DFT results

Ga2Ge2Se5 (Pna2_1) by r²SCAN -> total spin moment 0.00 μB/formula unit
FeBe4Si (F-43m) by PBE -> total spin moment 0.00 μB/formula unit
Ce2STeH2 (P-3m1) by r²SCAN (remark: another spin order may be lower) -> total spin moment 2.00 μB/formula unit
TiCu3 (P4/mmm) by vdW-DF-cx (remark: doubtful; another spin order may be lower) -> total spin moment 0.88 μB/formula unit
Sr2Pd2Mn2SiGe3 (C2) by r²SCAN (remark: another spin order may be lower) -> total spin moment 7.22 μB/formula unit
Mn2PtTe (I4/mmm) by r2SCAN+rVV10 -> total spin moment 0.00 μB/formula unit
K4AgCuSiF12 (I4_1md) by r2SCAN+U+rVV10 -> total spin moment 0.00 μB/formula unit
MnRuAs (P-62m) by PBE -> total spin moment 3.99 μB/formula unit